Calculated properties

crystal & symmetry & system & method & result \\
\hline
ZnGa$_{2}$SnN$_{4}$ & Pc & - & r2SCAN meta-GGA & r2SCAN electronic dielectric constant 6.13 \\
Ca2Mg(BO3)2 & C2/m & at 600 K & r2SCAN meta-GGA & κ$_{ph}$ ∥ a 2.3 W/mK; κ$_{L}$ along b 2.5 W/mK; κ$_{L}$ along c 2.1 W/mK \\